Al2Cu3Ag3 (R-3m) by EAM (force field) -> unit cell volume (hexagonal axes, 24 atoms) 368.1 Å³, volume per atom 15.34 Å³
Zn2SnO6C (P-1) by r²SCAN+rVV10 -> conventional cell volume 838.4 Å³, number of formula units Z 8
ZnZr6Sb2 (P-62m) by PET-OMat-S (machine-learned potential) -> unit-cell volume (Z = 1) 198.8 Å³, volume per atom 22.08 Å³
Mo7RuSc16O48 (Fmmm) by r2SCAN -> volume of the conventional unit cell 3361 Å³, number of atoms in the cell 288